Computed values

## ZnCdTe2 [No. 8]
r²SCAN + spin-orbit coupling results
intrinsic carrier density at 600 K: 9.1e+13 cm⁻³
intrinsic carrier density at 900 K: 9.3e+15 cm⁻³

## WMo3Te2S6 [P-6m2]
r²SCAN + spin-orbit coupling results
remark: The undoped crystal's own electrons and holes change the coefficient by 10 μV/K or more up to 10²⁰ per cm³ at 300 K, up to 10²⁰ at 600 K and up to 10²¹ at 900 K, and the second set's often at heavier doping and lower temperature too. Those values, of which some even have their sign reversed, hang on the overlap, and on giving electrons and holes the same relaxation time. r2SCAN can close a real gap
intrinsic carrier density at 300 K: 1.2e+20 cm⁻³
intrinsic carrier density at 600 K: 1.8e+20 cm⁻³
intrinsic carrier density at 900 K: 2.5e+20 cm⁻³

## rock-salt YAs [No. 225]
r²SCAN + spin-orbit coupling results
remark: The undoped crystal's own electrons and holes change the coefficient by 10 μV/K or more up to 10²⁰ per cm³ at 300 K, up to 10²⁰ at 600 K and up to 10²¹ at 900 K, and the second set's often at heavier doping and lower temperature too. Those values, of which some even have their sign reversed, hang on the overlap, and on giving electrons and holes the same relaxation time. r2SCAN can close a real gap. HSE06 gives these bands no gap
intrinsic carrier density at 300 K: 2.5e+20 cm⁻³
intrinsic carrier density at 600 K: 2.7e+20 cm⁻³
intrinsic carrier density at 900 K: 3e+20 cm⁻³

## TiMgN2 [No. 62]
HSE06 + spin-orbit coupling results
intrinsic carrier density at 900 K: 2e+15 cm⁻³

## LiAs [No. 14]
r²SCAN + spin-orbit coupling results
remark: The undoped crystal's own electrons and holes change the coefficient by 10 μV/K or more up to 10¹⁹ per cm³ at 900 K, and the second set's often at heavier doping and lower temperature too. Those values hang on the gap, and on giving electrons and holes the same relaxation time. r2SCAN usually makes a gap too narrow. HSE06 gives these bands a gap of 0.98 eV
intrinsic carrier density at 600 K: 8e+16 cm⁻³
intrinsic carrier density at 900 K: 1.6e+18 cm⁻³

## Ba5Au2O8 [I4/mmm]
r²SCAN + spin-orbit coupling results
intrinsic carrier density at 900 K: 5.5e+15 cm⁻³

## Bi2CaSr2 [No. 164]
r²SCAN + spin-orbit coupling results
remark: The undoped crystal's own electrons and holes change the coefficient by 10 μV/K or more up to 10¹⁸ per cm³ at 600 K and up to 10¹⁹ at 900 K, and the second set's often at heavier doping and lower temperature too. Those values hang on the gap, and on giving electrons and holes the same relaxation time. r2SCAN usually makes a gap too narrow. HSE06 gives these bands a gap of 0.32 eV
intrinsic carrier density at 300 K: 1.1e+15 cm⁻³
intrinsic carrier density at 600 K: 2.5e+17 cm⁻³
intrinsic carrier density at 900 K: 2.6e+18 cm⁻³

## HgCd3S4 [P-43m]
HSE06 + spin-orbit coupling results
intrinsic carrier density at 900 K: 1.3e+15 cm⁻³